DFT results

When O on F's site next to Y on Ca's site in CaF2 (Fm-3m) is calculated with DFT (r2SCAN), the binding energy ((O_{F}-Y_{Ca})• from O_{F}× + Y_{Ca}•, isolated defects minus complex) is 0.09 eV and the binding energy ((O_{F}-Y_{Ca})× from O_{F}′ + Y_{Ca}•, isolated defects minus complex) is 1.13 eV.

We ran hybrid DFT (HSE06) on Sn-for-Si substitution at the C49-TiSi₂(021)//Si(110) interface (1.19×10¹⁴/cm²) (remark: an idealized interface; the same calculation in r2SCAN failed its lab check) and found that its ΔSBH for electrons (doped − undoped) is -0.04 eV.

When Sc₂CSe (R3̄m) is calculated with DFT (r2SCAN), the maximum ρλ over the transport axes is 181 ×10⁻¹⁶ Ω m².

We ran DFT (r2SCAN) on V₃CoNi₁₂ (P4/mmm) and found that its maximum ρλ over the transport axes is 29.1 ×10⁻¹⁶ Ω m² and its spin polarization of the current is -20 %.